DFT results

Compound & Symmetry & Case & Functional & (0/2−) transition level above the valence band [eV] & (0/2−) transition level below the conduction band [eV] \\
\hline
ordered Hg$_{0.25}$Zn$_{0.75}$Te & Pmn2$_{1}$ & V$_\text{Zn}$ defect, Wyckoff position 2a (0, 0.83, 0.5) & r2SCAN+rVV10 with HSE06 band edges & 0.40 & 1.25 \\